{"formula": "NpB2", "sg": "P6/mmm", "xc": "PET-OMat-S (machine-learned potential)", "volume of the unit cell [Å³]": 32.55, "number of formula units Z": 1, "volume per atom [Å³]": 10.85}
{"formula": "Be4S3O", "sg": "P-43m, #215", "xc": "AM05", "volume of the unit cell (Z = 1) [Å³]": 97.02}
{"formula": "C", "sg": "Fd-3m", "xc": "r²SCAN", "volume of the unit cell (8 atoms) [Å³]": 45.13}
{"formula": "intermetallic LuNi3Cu2", "sg": "P6/mmm, #191", "xc": "HISS+SOC", "volume of the unit cell (Z = 1) [Å³]": 80.97, "volume per atom [Å³]": 13.49}